We ran r²SCAN on YPd15Sn4 [P4/mmm, No. 123] and found that its bare intraband plasma frequency ħω_p is 2.19 eV, its minimum unscreened plasma energy over polarizations is 1.61 eV, its localised surface plasmon Q factor (−ε_1/ε_2) for 633 nm light is 0.22, its solar absorptance at zero transmittance is 37 %, its T_lum (film thickness 10 nm) is 17 % and its bandwidth of hyperbolic dispersion is 0.00 eV. We ran r2SCAN+rVV10 on Sc3SbTe2 [C2/c, No. 15] and found that its bare intraband plasma frequency ħω_p is 3.91 eV, its minimum unscreened plasma energy over polarizations is 3.32 eV, its ħω of the lowest plasmon is 16.39 eV, its solar absorptance at zero transmittance is 59 %, its T_lum (film thickness 10 nm) is 51 % and its bandwidth of hyperbolic dispersion is 0.00 eV. We ran r²SCAN on Ti3Ni5 [P4/mmm] and found that its bare intraband plasma frequency ħω_p is 3.95 eV, its minimum unscreened plasma energy over polarizations is 2.44 eV, its ħω of the lowest plasmon is 14.21 eV, its solar absorptance at zero transmittance is 46 %, its T_lum (film thickness 10 nm) is 16 % and its bandwidth of hyperbolic dispersion is 0.00 eV. We ran r2SCAN+rVV10 on Y8Sb4AsSe3 [R-3m, No. 166] and found that its bare intraband plasma frequency ħω_p is 4.12 eV, its ħω of the lowest plasmon is 15.62 eV, its solar absorptance at zero transmittance is 61 %, its T_lum (film thickness 10 nm) is 48 %, its bandwidth of hyperbolic dispersion is 0.00 eV and its ⟨ε_2^inter⟩ (800–2500 nm) is 2.3. When C16 Zr2Fe is calculated with r²SCAN, the bare intraband plasma frequency ħω_p is 3.44 eV, the minimum unscreened plasma energy over polarizations is 3.27 eV, the ħω of the lowest plasmon is 17.13 eV, the localised surface plasmon Q factor (−ε_1/ε_2) for 633 nm light is 0.24, the solar absorptance at zero transmittance is 36 % and the T_lum (film thickness 10 nm) is 21 %. We ran r2SCAN+rVV10 on CaScTe2 [R-3m, No. 166] and found that its bare intraband plasma frequency ħω_p is 3.57 eV, its minimum unscreened plasma energy over polarizations is 2.84 eV, its ħω of the lowest plasmon is 15.64 eV, its solar absorptance at zero transmittance is 68 %, its T_lum (film thickness 10 nm) is 75 % and its bandwidth of hyperbolic dispersion is 0.24 eV. We ran r²SCAN on ScCoNi2Ga4 [R-3m, No. 166] and found that its bare intraband plasma frequency ħω_p is 4.51 eV, its minimum unscreened plasma energy over polarizations is 2.77 eV, its ħω of the lowest plasmon is 16.31 eV, its localised surface plasmon Q factor (−ε_1/ε_2) for 633 nm light is 0.09, its solar absorptance at zero transmittance is 42 % and its T_lum (film thickness 10 nm) is 31 %. We ran r²SCAN on YPd5Au2 [Pbam] and found that its bare intraband plasma frequency ħω_p is 3.82 eV, its minimum unscreened plasma energy over polarizations is 2.96 eV, its localised surface plasmon Q factor (−ε_1/ε_2) for 633 nm light is 0.25, its solar absorptance at zero transmittance is 40 %, its T_lum (film thickness 10 nm) is 26 % and its bandwidth of hyperbolic dispersion is 0.00 eV. We ran r²SCAN on Ca3Ag2In9 [Immm] and found that its bare intraband plasma frequency ħω_p is 3.43 eV, its minimum unscreened plasma energy over polarizations is 2.63 eV, its ħω of the lowest plasmon is 11.35 eV, its localised surface plasmon Q factor (−ε_1/ε_2) for 633 nm light is 0.23, its solar absorptance at zero transmittance is 34 % and its T_lum (film thickness 10 nm) is 15 %. We ran r²SCAN on Pt4B3 [C2/c, No. 15] and found that its bare intraband plasma frequency ħω_p is 4.67 eV, its localised surface plasmon Q factor (−ε_1/ε_2) for 633 nm light is 0.10, its solar absorptance at zero transmittance is 40 %, its T_lum (film thickness 10 nm) is 23 % and its ⟨ε_2^inter⟩ (800–2500 nm) is 37. We ran r²SCAN on Pd3Bi4 [C2/m, No. 12] and found that its bare intraband plasma frequency ħω_p is 4.99 eV, its minimum unscreened plasma energy over polarizations is 4.33 eV, its ħω of the lowest plasmon is 12.95 eV, its localised surface plasmon Q factor (−ε_1/ε_2) for 633 nm light is 0.53, its solar absorptance at zero transmittance is 32 % and its T_lum (film thickness 10 nm) is 20 %. When MnRuP [P-62m, No. 189] is calculated with r²SCAN, the bare intraband plasma frequency ħω_p is 3.03 eV, the minimum unscreened plasma energy over polarizations is 2.17 eV, the ħω of the lowest plasmon is 22.36 eV, the solar absorptance at zero transmittance is 49 %, the T_lum (film thickness 10 nm) is 20 % and the bandwidth of hyperbolic dispersion is 0.11 eV. When Pd6AuSb2 [C2/m, No. 12] is calculated with r²SCAN, the bare intraband plasma frequency ħω_p is 4.91 eV, the minimum unscreened plasma energy over polarizations is 3.79 eV, the localised surface plasmon Q factor (−ε_1/ε_2) for 633 nm light is 0.31, the solar absorptance at zero transmittance is 37 %, the T_lum (film thickness 10 nm) is 31 % and the bandwidth of hyperbolic dispersion is 0.00 eV. When SrLa2Sn2 [P4/mbm] is calculated with r²SCAN, the bare intraband plasma frequency ħω_p is 1.75 eV, the minimum unscreened plasma energy over polarizations is 1.63 eV, the ħω of the lowest plasmon is 11.97 eV, the solar absorptance at zero transmittance is 53 %, the T_lum (film thickness 10 nm) is 28 % and the bandwidth of hyperbolic dispersion is 0.00 eV. We ran r²SCAN on TiTaMnCo [P4mm, No. 99] and found that its bare intraband plasma frequency ħω_p is 4.14 eV, its minimum unscreened plasma energy over polarizations is 4.02 eV, its ħω of the lowest plasmon is 17.06 eV, its solar absorptance at zero transmittance is 46 %, its T_lum (film thickness 10 nm) is 14 % and its bandwidth of hyperbolic dispersion is 0.00 eV. We ran r²SCAN on NiAlSi [Pnma, No. 62] and found that its bare intraband plasma frequency ħω_p is 6.51 eV, its minimum unscreened plasma energy over polarizations is 5.75 eV, its ħω of the lowest plasmon is 18.75 eV, its solar absorptance at zero transmittance is 36 %, its T_lum (film thickness 10 nm) is 50 % and its bandwidth of hyperbolic dispersion is 0.00 eV. We ran r²SCAN on Ta9Nb2 [C2/m] and found that its bare intraband plasma frequency ħω_p is 7.50 eV, its minimum unscreened plasma energy over polarizations is 7.32 eV, its ħω of the lowest plasmon is 22.39 eV, its localised surface plasmon Q factor (−ε_1/ε_2) for 633 nm light is 0.54, its solar absorptance at zero transmittance is 32 % and its T_lum (film thickness 10 nm) is 42 %. When PrCoSi [P4/nmm, No. 129] is calculated with r²SCAN, the bare intraband plasma frequency ħω_p is 2.28 eV, the ħω of the lowest plasmon is 15.16 eV, the solar absorptance at zero transmittance is 49 %, the T_lum (film thickness 10 nm) is 29 % and the ⟨ε_2^inter⟩ (800–2500 nm) is 29. When Sc2Pd2Ge3 [Cmcm] is calculated with r²SCAN, the bare intraband plasma frequency ħω_p is 2.56 eV, the minimum unscreened plasma energy over polarizations is 2.03 eV, the ħω of the lowest plasmon is 15.77 eV, the solar absorptance at zero transmittance is 47 %, the T_lum (film thickness 10 nm) is 23 % and the bandwidth of hyperbolic dispersion is 0.00 eV. We ran r²SCAN on Ti2CrPd [P4/mmm, No. 123] and found that its bare intraband plasma frequency ħω_p is 4.40 eV, its minimum unscreened plasma energy over polarizations is 3.29 eV, its ħω of the lowest plasmon is 11.33 eV, its solar absorptance at zero transmittance is 41 %, its T_lum (film thickness 10 nm) is 21 % and its bandwidth of hyperbolic dispersion is 0.00 eV. We ran r²SCAN on Ca2Cu7Zn3 [P2/m, No. 10] and found that its bare intraband plasma frequency ħω_p is 6.58 eV, its minimum unscreened plasma energy over polarizations is 5.32 eV, its ħω of the lowest plasmon is 11.85 eV, its localised surface plasmon Q factor (−ε_1/ε_2) for 633 nm light is 2.3, its solar absorptance at zero transmittance is 20 % and its T_lum (film thickness 10 nm) is 47 %. We ran r²SCAN on Y4GaSe2S [P2/m] and found that its bare intraband plasma frequency ħω_p is 3.61 eV, its minimum unscreened plasma energy over polarizations is 3.33 eV, its ħω of the lowest plasmon is 14.57 eV, its solar absorptance at zero transmittance is 57 %, its T_lum (film thickness 10 nm) is 50 % and its bandwidth of hyperbolic dispersion is 0.00 eV. When Pd9Ga2Te [P4/mmm, No. 123] is calculated with r²SCAN, the bare intraband plasma frequency ħω_p is 2.57 eV, the minimum unscreened plasma energy over polarizations is 2.46 eV, the localised surface plasmon Q factor (−ε_1/ε_2) for 633 nm light is 0.16, the solar absorptance at zero transmittance is 37 %, the T_lum (film thickness 10 nm) is 15 % and the bandwidth of hyperbolic dispersion is 0.00 eV. We ran r²SCAN on CdP3 [Pmmn, No. 59] and found that its bare intraband plasma frequency ħω_p is 4.14 eV, its minimum unscreened plasma energy over polarizations is 0.34 eV, its ħω of the lowest plasmon is 2.10 eV, its interband absorption edge is 0.80 eV, its energy width of the transparent range above the plasmon is 0.00 eV and its solar absorptance at zero transmittance is 58 %.